First-principles data

YbZn2As2 in P-3m1 / DFT-r2SCAN / electrons per atom (filled shells, Yb 5d) 1.9 / electrons per atom (filled shells, Yb 4f) 13.9 / band centre from the Fermi level (filled shells, Yb 4f) -0.28 eV / electrons per atom (filled shells, Zn 3d) 10 / band centre from the Fermi level (filled shells, Zn 3d) -8.35 eV / electrons per atom (filled shells, As 4s) 1.6
RbAg2TaTe4 in Ama2 / r²SCAN+rVV10 / electrons per atom (filled shells, Te 5s) 1.8 / band centre from the valence band top (filled shells, Te 5s) -11.01 eV / electrons per atom (filled shells, Te 5p) 4.6 / band centre from the valence band top (filled shells, Te 5p) -2.38 eV
Hf2TiNi3PdAs4 in Pm, no. 6 / DFT-r2SCAN / electrons per atom (filled shells, Hf 5d) 3.2 / band centre from the Fermi level (filled shells, Hf 5d) -3.36 eV / electrons per atom (filled shells, Ti 3d) 2.9 / band centre from the Fermi level (filled shells, Ti 3d) -2.39 eV / electrons per atom (filled shells, Ni 3d) 8.9 / band centre from the Fermi level (filled shells, Ni 3d) -2.35 eV
Au4In2Sn in R-3m, no. 166 / DFT-r2SCAN / electrons per atom (filled shells, Au 5d) 9.7 / band centre from the Fermi level (filled shells, Au 5d) -4.60 eV / electrons per atom (filled shells, In 5s) 1.4 / band centre from the Fermi level (filled shells, In 5s) -5.37 eV / electrons per atom (filled shells, In 5p) 2.0 / band centre from the Fermi level (filled shells, In 5p) -3.68 eV
ordered TiTe1.5Se0.5 in Pm, no. 6 / r²SCAN+rVV10 / electrons per atom (filled shells, Ti 3d) 2.8 / band centre from the Fermi level (filled shells, Ti 3d) -2.55 eV / electrons per atom (filled shells, Te 5s) 1.8 / band centre from the Fermi level (filled shells, Te 5s) -11.21 eV / electrons per atom (filled shells, Te 5p) 4.3 / band centre from the Fermi level (filled shells, Te 5p) -2.79 eV
Sc2Si9B36C in Cm, no. 8 / DFT-r2SCAN / electrons per atom (filled shells, Sc 3d) 1.6 / band centre from the valence band top (filled shells, Sc 3d) -3.28 eV / electrons per atom (filled shells, Si 3p) 2.6 / band centre from the valence band top (filled shells, Si 3p) -3.20 eV / electrons per atom (filled shells, B 2p) 2.4 / electrons per atom (filled shells, C 2p) 3.5
La3PdIn11 in P4/mmm / DFT-r2SCAN / electrons per atom (filled shells, La 5d) 2.5 / band centre from the Fermi level (filled shells, La 5d) -2.20 eV / electrons per atom (filled shells, La 4f) 0.1 / band centre from the Fermi level (filled shells, La 4f) -1.17 eV / electrons per atom (filled shells, Pd 4d) 9.3 / band centre from the Fermi level (filled shells, Pd 4d) -3.55 eV
Cu2CoTe3 in C2/m, no. 12 / DFT-r2SCAN / electrons per atom (filled shells, Cu 3d) 9.7 / band centre from the Fermi level (filled shells, Cu 3d) -3.11 eV / electrons per atom (filled shells, Co 3d) 7.9 / band centre from the Fermi level (filled shells, Co 3d) -1.77 eV / electrons per atom (filled shells, Te 5s) 1.8 / band centre from the Fermi level (filled shells, Te 5s) -11.83 eV
K2AuBr2Cl2 in Fmmm, no. 69 / r²SCAN+rVV10 / electrons per atom (filled shells, Cl 3p) 5.6 / band centre from the valence band top (filled shells, Cl 3p) -3.39 eV
Sb(N3)3 (antimony(III) azide) in P-1, no. 2 / r²SCAN+rVV10 / electrons per atom (filled shells, Sb 5s) 1.8 / band centre from the valence band top (filled shells, Sb 5s) -7.34 eV / electrons per atom (filled shells, Sb 5p) 1.8 / band centre from the valence band top (filled shells, Sb 5p) -4.92 eV / electrons per atom (filled shells, N 2p) 3.2 / band centre from the valence band top (filled shells, N 2p) -5.06 eV
Rh2Ir3Pt2 in Cmmm, no. 65 / DFT-r2SCAN / electrons per atom (filled shells, Rh 4d) 8.2 / band centre from the Fermi level (filled shells, Rh 4d) -3.11 eV / electrons per atom (filled shells, Ir 5d) 7.8 / band centre from the Fermi level (filled shells, Ir 5d) -3.98 eV / electrons per atom (filled shells, Pt 5d) 8.9 / band centre from the Fermi level (filled shells, Pt 5d) -3.60 eV
Rh8Pt in I4/mmm, no. 139 / DFT-r2SCAN / electrons per atom (filled shells, Rh 4d) 8.1 / band centre from the Fermi level (filled shells, Rh 4d) -3.12 eV / electrons per atom (filled shells, Pt 5d) 8.8 / band centre from the Fermi level (filled shells, Pt 5d) -4.00 eV
Mg2ZnSi in Amm2, no. 38 / DFT-r2SCAN / electrons per atom (filled shells, Zn 3d) 10 / band centre from the Fermi level (filled shells, Zn 3d) -7.60 eV / electrons per atom (filled shells, Si 3p) 4.2 / band centre from the Fermi level (filled shells, Si 3p) -2.70 eV
Cr2Rh3Ir3 in Pm, no. 6 / DFT-r2SCAN / electrons per atom (filled shells, Cr 3d) 5.0 / band centre from the Fermi level (filled shells, Cr 3d) -2.50 eV / electrons per atom (filled shells, Rh 4d) 8.2 / band centre from the Fermi level (filled shells, Rh 4d) -3.39 eV / electrons per atom (filled shells, Ir 5d) 7.8 / band centre from the Fermi level (filled shells, Ir 5d) -3.73 eV
Ca2Au15Sb2 in R-3m / DFT-r2SCAN / electrons per atom (filled shells, Au 5d) 9.8 / band centre from the Fermi level (filled shells, Au 5d) -4.48 eV / electrons per atom (filled shells, Sb 5s) 1.9 / band centre from the Fermi level (filled shells, Sb 5s) -9.47 eV / electrons per atom (filled shells, Sb 5p) 3.5 / band centre from the Fermi level (filled shells, Sb 5p) -3.61 eV
Ca2Ir3Zn in R-3m, no. 166 / DFT-r2SCAN / electrons per atom (filled shells, Ir 5d) 8.3 / band centre from the Fermi level (filled shells, Ir 5d) -2.61 eV / electrons per atom (filled shells, Zn 3d) 9.9 / band centre from the Fermi level (filled shells, Zn 3d) -7.42 eV
Ti2Rh5As in Pbam, no. 55 / DFT-r2SCAN / electrons per atom (filled shells, As 4p) 3.5 / band centre from the Fermi level (filled shells, As 4p) -5.63 eV
C7H7NO3S in P-1, no. 2 / r²SCAN+rVV10 / electrons per atom (filled shells, C 2p) 2.9 / band centre from the valence band top (filled shells, C 2p) -5.00 eV / electrons per atom (filled shells, H 1s) 0.7 / band centre from the valence band top (filled shells, H 1s) -5.84 eV / electrons per atom (filled shells, O 2p) 4.5 / band centre from the valence band top (filled shells, O 2p) -3.47 eV
Ti5Ge3C in P6_3/mcm, no. 193 / DFT-r2SCAN / electrons per atom (filled shells, Ti 3d) 2.9 / band centre from the Fermi level (filled shells, Ti 3d) -2.00 eV / electrons per atom (filled shells, Ge 4s) 1.4 / band centre from the Fermi level (filled shells, Ge 4s) -9.12 eV / electrons per atom (filled shells, Ge 4p) 3.2 / band centre from the Fermi level (filled shells, Ge 4p) -3.09 eV
Rb2PdBr4Cl2 in I4/mmm, no. 139 / r²SCAN+rVV10 / electrons per atom (filled shells, Cl 3p) 5.5 / band centre from the valence band top (filled shells, Cl 3p) -2.11 eV
AgCdScCl6 in P-31c / r²SCAN+rVV10 / electrons per atom (filled shells, Ag 4d) 9.9 / band centre from the valence band top (filled shells, Ag 4d) -1.44 eV / electrons per atom (filled shells, Cd 4d) 10 / band centre from the valence band top (filled shells, Cd 4d) -7.39 eV / electrons per atom (filled shells, Sc 3d) 1.5 / electrons per atom (filled shells, Cl 3p) 5.5
Y2CoNiGe4 in Amm2 / DFT-r2SCAN / electrons per atom (filled shells, Ge 4s) 1.4 / band centre from the Fermi level (filled shells, Ge 4s) -9.24 eV / electrons per atom (filled shells, Ge 4p) 2.9 / band centre from the Fermi level (filled shells, Ge 4p) -3.58 eV
Cs2Ag2HgCl6 in R-3m, no. 166 / r²SCAN+rVV10 / electrons per atom (filled shells, Cs 5p) 6.0 / band centre from the valence band top (filled shells, Cs 5p) -7.12 eV / electrons per atom (filled shells, Ag 4d) 9.8 / band centre from the valence band top (filled shells, Ag 4d) -2.34 eV / electrons per atom (filled shells, Hg 5d) 10 / band centre from the valence band top (filled shells, Hg 5d) -5.64 eV
SnV4Se8 in F-43m, no. 216 / DFT-r2SCAN / electrons per atom (filled shells, Sn 5s) 1.4 / band centre from the Fermi level (filled shells, Sn 5s) -8.48 eV / electrons per atom (filled shells, Sn 5p) 2.0 / electrons per atom (filled shells, V 3d) 3.7 / band centre from the Fermi level (filled shells, V 3d) -2.00 eV / electrons per atom (filled shells, Se 4p) 4.5